{"compound": "rhombohedral Ag1 Au4 Zn10", "space_group": "R-3m, #166", "method": "r2SCAN meta-GGA", "calculated band gap with spin-orbit coupling [eV]": 0.00}
{"compound": "tetragonal Cd1 Ga1 Sr1 Zn2", "space_group": "I4mm, #107", "method": "r2SCAN meta-GGA", "volume [Å³ per atom]": 21.8}
{"compound": "β-In0.5Ga1.5O3/β-Al0.5In0.5GaO3 on β-In0.5Ga1.5O3(010)", "method": "a dielectric-dependent hybrid + SOC", "remark": "this method failed a lab check: barrier for holes", "hole barrier from the first layer into the second [eV]": -0.115}
{"compound": "triclinic B2 Cl1 La1 O4(001) surface", "space_group": "P-1, #2", "system": "Cl-terminated, with La beneath", "method": "r2SCAN meta-GGA", "calculated gap at face [eV]": 4.97}
{"compound": "tetragonal In2 La1 Sb1", "space_group": "P4/mmm, #123", "method": "r2SCAN+rVV10", "calculated band gap with spin-orbit coupling [eV]": 0.00}
{"compound": "cation-ordered rock-salt Li3NbO4", "method": "HSE06 hybrid DFT", "calculated band gap [eV]": 5.50}
{"compound": "monoclinic Li4 Mn1 O6 Rh1", "space_group": "C2, #5", "method": "r2SCAN+U", "volume [Å³ per atom]": 8.6}
{"compound": "orthorhombic Ge1 Pt1 Si1 Y1", "space_group": "Cmcm, #63", "method": "r2SCAN meta-GGA", "resistivity times mean free path along worst axis [×10⁻¹⁶ Ω m²]": 28.4}